First-principles data

Ac₂TeSF₂ (P3̄m1) by r2SCAN+SOC -> valence spin splitting 0.00 meV, valence spin splitting coefficient α 0.00 eV Å, conduction spin splitting 0.00 meV, conduction spin splitting coefficient α 0.00 eV Å
C₆H₃N₃O₂S (P2₁/c) by r2SCAN+SOC -> valence spin splitting 0.00 meV, valence spin splitting coefficient α 0.00 eV Å, conduction spin splitting 0.00 meV, conduction spin splitting coefficient α 0.00 eV Å
LiTl₂PSe₄ (I4̄) by r2SCAN+SOC -> valence spin splitting 0.00 meV, conduction spin splitting 110 meV
Na₆Ge₂Se₇ (C2/c) by r2SCAN+SOC -> valence spin splitting 0.00 meV, valence spin splitting coefficient α 0.00 eV Å, conduction spin splitting 0.00 meV, conduction spin splitting coefficient α 0.00 eV Å
RbNaCd₃S₄ (rubidium sodium cadmium sulfide) (Cm) by r2SCAN+SOC -> valence spin splitting 2 meV, conduction spin splitting 0.00 meV
Na₂CdGe₂Se₆ (Cc) by r2SCAN+SOC -> valence spin splitting 4 meV, valence spin splitting coefficient α 0.11 eV Å, conduction spin splitting 10 meV
InBr2F (C2/m) by r2SCAN+SOC -> valence spin splitting 0.00 meV, valence spin splitting coefficient α 0.00 eV Å, conduction spin splitting 0.00 meV, conduction spin splitting coefficient α 0.00 eV Å
elemental selenium (C222₁) by r2SCAN+SOC -> valence spin splitting 42 meV, valence spin splitting coefficient α 0.43 eV Å, conduction spin splitting 68 meV
TaVO₅ (tantalum vanadium oxide) (P2₁/c) by r2SCAN+SOC -> valence spin splitting 0.00 meV, valence spin splitting coefficient α 0.00 eV Å, conduction spin splitting 0.00 meV, conduction spin splitting coefficient α 0.00 eV Å